We ran HSE06 on NbScBa<sub>2</sub>O<sub>6</sub> (#38) ((010) in-plane biaxial strain of -3%) and found that its theoretical direct band gap is 2.367 eV. When WY<sub>6</sub>O<sub>12</sub> (#148) (ε_[0001] = +2%, uniaxial) is calculated with HSE12s, the theoretical direct band gap is 4.897 eV. We ran DD-PBE0 on C<sub>7</sub>H<sub>5</sub>Bi (#7) and found that its theoretical direct band gap is 2.716 eV. When KRb2BP2 (I4/mmm) is calculated with r2SCANh, the theoretical direct band gap is 1.987 eV.